When Tl3AsSe4 (space group Pnma, orthorhombic) is calculated with r2SCAN+rVV10, the electron effective mass is 1.00 m_e.

We ran DFT-LDA on Cu3AgIn (space group Cm) (at 5 GPa) and found that its cell volume per atom is 13.5 Å³/atom.

We ran DFT (PBEsol) on VAu6Ni (space group P4/mmm) and found that its E_f is 0.09 eV atom⁻¹.

We ran BLYP on orthoferrite TbFeO3 (remark: in its own antiferromagnetic order; 4f moments left out) and found that its net magnetic moment μ is 0.00 μB per atom.

We ran r2SCAN meta-GGA on NiVO4 (space group C2/c) and found that its a is 5.500 Å, its b is 8.078 Å, its c is 5.972 Å, its ρ_calc is 4.354 g/cm3, its mean distance to the closest neighbouring atom is 1.736 Å and its cell angle beta (conventional cell) is 93.42 °.

When SrInSn4 (space group Immm, orthorhombic) is calculated with r2SCAN meta-GGA, the stiffness matrix element C11 is 80.2 GPa, the stiffness matrix element C12 is 18.9 GPa, the stiffness matrix element C13 is 37.2 GPa, the stiffness matrix element C22 is 73.6 GPa, the stiffness matrix element C23 is 17.0 GPa and the stiffness matrix element C33 is 59.2 GPa.

We ran r2SCAN meta-GGA on Ti2VPt5 (space group Ibam, orthorhombic) and found that its modulus of the vanadium nuclear quadrupole coupling e²Qq/h is 1.96 MHz and its highest V NQR frequency is 0.418 MHz.

We ran HSE06 hybrid DFT on Cd2Mg5Se7 (space group R3m, rhombohedral) and found that its computed band gap E_g is 2.61 eV.

When CuMg14MnO16 (space group P4/mmm, tetragonal) is calculated with HSE06 hybrid DFT, the computed band gap E_g is 0.00 eV.

We ran r2SCAN meta-GGA on the (010) Y3GaO6 surface (space group Cmc2_1, orthorhombic) (terminated by 2 O, with O and 3 Y beneath, from the bulk band edges) and found that its valence band maximum below the vacuum level is 7.21 eV.

We ran r2SCAN meta-GGA on LaAu4 (space group I4/mmm, tetragonal) and found that its closest Au–Au contact distance is 2.68 Å and its nearest-neighbour bond length d(La–Au) is 3.16 Å.

We ran r2SCAN meta-GGA on Cu2BS3 (space group Cc, monoclinic) (at a temperature of 300 K) and found that its phonon frequency below which 50% of the heat is carried for a grain size of 100 nm is 64 cm-1 and its phonon frequency below which 90% of the heat is carried for a grain size of 100 nm is 95 cm-1.

When Ba2Zn3 (space group R-3m) is calculated with r2SCAN+SOC, the E_f is -0.11 eV atom⁻¹.

When Ta6W5Ir (space group Immm, orthorhombic) is calculated with r2SCAN meta-GGA, the ρ_calc is 18.26 g/cm3, the energy relative to the most stable decomposition products is 18 meV/atom, the cohesive energy (E_coh) is 8.13 eV atom⁻¹ and the density of states at the Fermi energy is 0.43 per eV per atom.

We ran r2SCAN+rVV10 on BaPd2Sb2 (space group I4/mmm, tetragonal) and found that its E_f is -0.85 eV atom⁻¹.

We ran r2SCAN with spin–orbit coupling on holes in Rb3PdF5 (space group P4/mbm) (remark: The holes are so heavy that they may hop rather than move in bands, which the calculation assumes) and found that its Seebeck coefficient at room temperature and a carrier concentration of 1e+18 cm⁻³ is 810 μV K⁻¹, its Seebeck coefficient at room temperature and a carrier concentration of 1e+19 cm⁻³ is 611 μV K⁻¹, its Seebeck coefficient at room temperature and a carrier concentration of 1e+20 cm⁻³ is 412 μV K⁻¹ and its Seebeck coefficient at room temperature and a carrier concentration of 1e+21 cm⁻³ is 208 μV K⁻¹.